compound	space group	case	method	remark	result
orthorhombic IrSrSi	Cmce	-	DFT-r2SCAN	-	strontium 4d density of states at the Fermi energy per eV per strontium atom 0.21; iridium 5d density of states at the Fermi energy per eV per iridium atom 0.23; silicon 3p density of states at the Fermi energy per eV per silicon atom 0.26
tetragonal Pd$_4$Ba$_2$SbAs$_3$	P$\bar{4}$m2	-	DFT-r2SCAN	-	electronic density of states N(E$_F$) with SO coupling 0.54 per eV per atom
orthorhombic KCN	Pmmn	(101)-oriented surface, CN termination above K, from the bulk band edges	DFT-HSE06	-	surface electron affinity (EA) 0.4 eV
MnV3(PO4)4	Pm	-	DFT-HSE06	-	calculated band gap 0.9 eV
Zr2Co3Ga	P63/mmc	-	DFT-r2SCAN	-	CIELAB lightness L* 82; color coordinate a* -1; CIE 1976 b* coordinate -2; CIELAB chroma C* 2
mullite-type Mn$_2$NdO$_5$	-	T = 300 K	r2SCAN+U	-	frequency at 50% cumulative lattice thermal conductivity for 100 nm grains 88 cm⁻¹; frequency at 90% cumulative lattice thermal conductivity for 100 nm grains 256 cm⁻¹
orthorhombic CaK$_2$RbI$_5$	Immm	-	r2SCAN+rVV10	-	calculated band gap 3.8 eV
tetragonal Hg$_2$CdMgS$_4$	P4mm	-	DFT-r2SCAN	-	average volume per atom 20 Å3/atom
monoclinic SnGa$_6$Zn$_2$	C2/m	-	DFT-r2SCAN	-	N(E$_F$) 0.34 per eV per atom
monoclinic HgMgF$_4$	P2$_1$/c	-	r2SCAN+rVV10	-	shear modulus μ 33 GPa; Young's modulus E 88 GPa
Tl2SnF2Cl4	C2/m	Hg substituting for Tl, 1 in 8	PBEsol0	doubtful	calculated largest energy gap near the Fermi level 1.888 eV
RhIrIn4	P4/mmm	-	DFT-r2SCAN	-	CIELAB lightness L* 66; color coordinate a* 4; CIE 1976 b* coordinate 5; CIELAB chroma C* 7
ScB$_2$/AlN(000$\bar{1}$) interface	-	-	DFT-r2SCAN	-	interface energy 1.60 J m-2
tetragonal InYLa$_2$	P4/mmm	-	DFT-r2SCAN	-	shear modulus μ 29.1 GPa; Young's modulus E 71.0 GPa; Poisson's ratio (μ) 0.22; calculated density 6.39 g/cc; bulk modulus −V(∂P/∂V) 42.0 GPa; A$_U$ 0.26
ScCo2NiB	P4/mmm	-	DFT-r2SCAN	-	ρλ along the worst axis 62.2 ×10⁻¹⁶ Ω m²
cubic InTaFe$_2$	Fm$\bar{3}$m	-	DFT-r2SCAN	-	d ln M/d ln V 1.39; bulk modulus −V(∂P/∂V) 151 GPa
tetragonal Ag$_2$KSbS$_4$	I$\bar{4}$2m	-	r2SCAN+rVV10	-	zz component of the K electric-field-gradient tensor in its principal axis system 0.38 ×10²¹ V/m²; EFG asymmetry parameter η at the K site 0.00; K NQCC (absolute value) 0.549 MHz; K NQR frequency ν$_{NQR}$ (highest line) 0.275 MHz; zz component of the Ag electric-field-gradient tensor in its principal axis system 10.3 ×10²¹ V/m²; EFG asymmetry parameter η at the Ag site 0.00
K2PtCl6-type ZrRb$_2$Cl$_6$	-	-	r2SCAN+rVV10	-	Rb 4p orbital occupancy per atom 6.0; occupied Rb 4p band centre relative to the VBM -8.53 eV; Zr 4d orbital occupancy per atom 2.4; Cl 3p orbital occupancy per atom 5.5; occupied Cl 3p band centre relative to the VBM -1.31 eV
monoclinic TeSeO$_4$	Cc	-	DFT-r2SCAN	-	mean Bader atomic volume of tellurium 16.4 Å3; mean Bader atomic volume of selenium 16.1 Å3; mean Bader atomic volume of oxygen 15.5 Å3
trigonal TiAs$_2$O$_6$ClF	P3	-	BEEF-vdW	-	average volume per atom 18 Å3/atom
orthorhombic AgYSrSe$_3$	Cmcm	-	r2SCAN+rVV10	-	energy above the convex hull 9 meV/atom; cohesive energy 4.68 eV per atom; calculated density 5.71 g/cc
triclinic NbZrBaSe$_5$	P$\bar{1}$	-	DFT-r2SCAN	-	average volume per atom 27 Å3/atom
trigonal Sc$_3$SeI$_4$Br$_3$	P3m1	-	r2SCAN+rVV10	-	calculated minimum vertical gap between the valence and conduction bands 2.00 eV; calculated electronic band gap E$_g$ with SOC included 1.74 eV
Mg3BN3	P4/mmm	-	DFT-r2SCAN	-	combined compliance S11 + S12 (0 K) 3.60 1/TPa; elastic compliance S$_{13}$ at 0 K -0.67 1/TPa; elastic compliance S$_{33}$ at 0 K 3.84 1/TPa
hexagonal GaV$_2$C	P6$_3$/mmc	-	rMS-RPBEl	-	electronic DOS in a window of about ±0.2 eV centered on the Fermi energy 0.581 states/eV per atom
trigonal MoAgTeO$_6$	P$\bar{3}$1c	-	DFT-HSE06	-	calculated band gap 1.7 eV
Ru2MnSi	P4/mmm	-	DFT-r2SCAN	-	absorption cross section per unit volume of a small sphere in water from 400 to 700 nm 9.5 μm²/μm³; absorption cross section per unit volume of a small sphere in water from 700 to 1350 nm 3.8 μm²/μm³
tetragonal RuAuCaSi$_2$	I$\bar{4}$m2	-	DFT-HSE06	-	incompressibility 131 GPa
rhombohedral CsCaN$_3$O$_6$	R3	-	DFT-r2SCAN	-	C$_{15}$ 0.3 GPa
orthorhombic LiP$_5$	Pna2$_1$	-	DFT-HSE06	-	clamped-ion dielectric permittivity ε(∞) 8.86; optical refractive index 2.98; birefringence 0.218; reflectance R (hν < E$_g$) 0.247; electronic contribution to the polarizability 20.0 Å³ per formula unit
tetragonal Ru$_2$K$_4$OCl$_{10}$	I4/mmm	(103)-oriented surface, a half-occupied layer of KO termination above 2 Cl	r2SCAN+rVV10	-	WF 5.3 eV
cubic RhSrRa$_2$O$_6$	Fm$\bar{3}$m	-	DFT-r2SCAN	-	conduction-band effective mass 1.10 m₀